Calculated properties

We ran r²SCAN with HSE06 band edges on monoclinic CaGa2O4 and found that its p-type Fermi-level pinning energy relative to the valence band maximum is 1.61 eV and its n-type pinning energy below the conduction band minimum is -0.08 eV. When monoclinic Tl3Cu3Ta2S8 in C2 is calculated with r²SCAN+rVV10 with HSE06 band edges (remark: only lower bounds), the p-type Fermi-level pinning energy relative to the valence band maximum is 0.24 eV and the n-type pinning energy below the conduction band minimum is 0.67 eV. When 2H-WTe2 in P63/mmc is calculated with r²SCAN+rVV10 with HSE06 band edges, the p-type Fermi-level pinning energy relative to the valence band maximum is -1.32 eV and the n-type pinning energy below the conduction band minimum is -0.59 eV. When AuAsO4 in C2/c is calculated with r²SCAN with HSE06 band edges, the p-type Fermi-level pinning energy relative to the valence band maximum is 0.46 eV.